Computed values

- Ce6PaO12 (R-3, rhombohedral), (21-31) facet: r2SCAN vacuum work function 2.5 eV
- TiTaN2 (P4/mmm, tetragonal), (001) facet, outermost layer TaN, subsurface TiN: r2SCAN vacuum work function 2.8 eV
- CaNiAsN (P4/nmm), (100) surface, 7.3 Å film: LDA vacuum work function 3.1 eV
- HfSnS2Te2 (P2/m, monoclinic), atomically thin sheet, 1 layer: LDA (remark: doubtful) vacuum work function 5.7 eV